Simulation summary

Q: What does r²SCAN+DMFT at 600 K with no U on the anions give for Ti2VN3 (P-3m1) (double counting: following, bands: r2scan, kelvin: 600, wavelength: 633)?
A: The energy gap of the paramagnetic phase in the DMFT optical-response calculation is 0.0 eV, the DMFT reflectance at 633 nm is 63 %, the absorption coefficient at a wavelength of 633 nm from dynamical mean-field theory is 58.9 per μm, the optical spectral weight ratio SW_DMFT/SW_band (0.5 eV cutoff) is 58 %, the α$_{sol}$ (flat metal surface, DMFT) is 39 % and the light transmittance τ$_{v}$ (10 nm film, DMFT) is 54 %.

Task: estimate the r²SCAN+DMFT at 600 K with no U on the anions and a fixed double counting result for O$_{4}$TaTi (Cmm2) (double counting: fixed, bands: r2scan, kelvin: 600, wavelength: 5000).
Answer: energy gap of the paramagnetic phase in the DMFT optical-response calculation 0.0 eV, DMFT reflectance at 5000 nm 70 %, absorption coefficient at a wavelength of 5000 nm from dynamical mean-field theory 12.9 per μm, optical spectral weight ratio SW_DMFT/SW_band (0.5 eV cutoff) 57 %, α$_{sol}$ (flat metal surface, DMFT) 80 % and DMFT luminous transmittance of a 10 nm thick metallic film 85 %